With r²SCAN with HSE06 band edges, we obtain for a Ge antisite on the Dy site in AgDy3GeS7 (P63) (at the chemical potential limit most favorable to the defect) (remark: further charges may be stable) an E_form at the VBM (q = 0) of 1.49 eV and an E_form at the VBM (q = -1) of 2.18 eV.

With r²SCAN with HSE06 band edges, we obtain for the Ti vacancy in TiFe2Si (Fm-3m) (at the chemical potential limit most favorable to the defect) an E_form at the VBM (q = -4) of 6.49 eV.

With r²SCAN+rVV10 with HSE06 band edges, we obtain for the Te vacancy in ordered CdTe0.5Se0.5 (I-42d) (at the chemical potential limit most favorable to the defect) (remark: further charges may be stable) an E_form at the VBM (q = +2) of -0.04 eV and an E_form at the VBM (q = 0) of 1.71 eV.

Calculations on H in an interstitial position in WAlO4 (C2/m) (at the chemical potential limit most favorable to the defect) with r²SCAN with HSE06 band edges (remark: further charges may be stable) yield an E_form at the VBM (q = +1) of -0.60 eV and an E_form at the VBM (q = 0) of 0.99 eV.

Calculations on Fe substituting for Bi in ε-bismuth(III) oxide (at the chemical potential limit most favorable to the defect) with r²SCAN with HSE06 band edges yield an E_form at the VBM (q = 0) of 1.57 eV and an E_form at the VBM (q = -1) of 3.83 eV.

With r²SCAN with HSE06 band edges, we obtain for the Nb vacancy in NbCuS3 (Pnma) (at the chemical potential limit most favorable to the defect) an E_form at the VBM (q = +1) of 1.39 eV, an E_form at the VBM (q = -1) of 2.62 eV, an E_form at the VBM (q = -2) of 4.02 eV, an E_form at the VBM (q = -3) of 5.18 eV and an E_form at the VBM (q = -5) of 7.40 eV.

Calculations on Mg substituting for Al in SnAlCuSe4 (I-4) (at the chemical potential limit most favorable to the defect) with r²SCAN+rVV10 with HSE06 band edges yield an E_form at the VBM (q = 0) of 1.38 eV and an E_form at the VBM (q = -1) of 1.45 eV.

Calculations on Cu on Y's site in YCuTeS (P21/c) (in the growth that favours it most) with r²SCAN with HSE06 band edges (remark: further charges may be stable) yield an E_form at the VBM (q = -1) of 2.35 eV and an E_form at the VBM (q = -2) of 2.47 eV.

With r²SCAN with HSE06 band edges, we obtain for the Hg vacancy in Hg2AsO4F (C2/c) (8f (0.15, 0.39, 0.84), at equilibrium with the competing phases the host would decompose into) an E_form at the VBM (q = +1) of 2.96 eV, an E_form at the VBM (q = -1) of 4.40 eV and an E_form at the VBM (q = -2) of 5.53 eV.

Calculations on the P vacancy in ordered InAs0.25P0.75 (P-43m) (at the chemical potential limit most favorable to the defect) with r²SCAN+rVV10 with HSE06 band edges yield an E_form at the VBM (q = +3) of 1.31 eV, an E_form at the VBM (q = +2) of 1.52 eV, an E_form at the VBM (q = +1) of 1.30 eV, an E_form at the VBM (q = 0) of 2.09 eV, an E_form at the VBM (q = -1) of 2.67 eV and an E_form at the VBM (q = -2) of 4.41 eV.

With r²SCAN+rVV10 with HSE06 band edges, we obtain for S substituting for Se in GaAgP2Se6 (P-31c) (at the chemical potential limit most favorable to the defect) an E_form at the VBM (q = +1) of -0.04 eV and an E_form at the VBM (q = 0) of 0.08 eV.

With r²SCAN with HSE06 band edges, we obtain for F substituting for S in pyrite-type ruthenium disulfide (at the chemical potential limit most favorable to the defect) an E_form at the VBM (q = +1) of -0.14 eV, an E_form at the VBM (q = 0) of 1.06 eV and an E_form at the VBM (q = -1) of 2.82 eV.

With r²SCAN with HSE06 band edges, we obtain for H in an interstitial position in kyawthuite (bismuth antimonate) (C2/c) (at the chemical potential limit most favorable to the defect) an E_form at the VBM (q = +1) of -2.18 eV and an E_form at the VBM (q = -1) of 6.01 eV.

With r²SCAN with HSE06 band edges, we obtain for Ge on As's site in As2O5 (P212121) (site 4a at 0.12 0.65 0.9, in equilibrium with the phases into which the crystal would decompose) an E_form at the VBM (q = +1) of 1.62 eV, an E_form at the VBM (q = 0) of 1.82 eV and an E_form at the VBM (q = -1) of 3.35 eV.

Calculations on F substituting for O in tri-α-PbO2-type zinc tantalate (defect on 8d at 0.22, 0.46, 0.57, under the growth conditions where it forms most easily) with r²SCAN with HSE06 band edges yield an E_form at the VBM (q = +1) of -3.35 eV and an E_form at the VBM (q = 0) of 1.28 eV.

With r²SCAN with HSE06 band edges, we obtain for Nb vacancy in half-Heusler NbRuSb (F-43m) (in the growth that favours it most) an E_form at the VBM (q = -3) of 4.53 eV.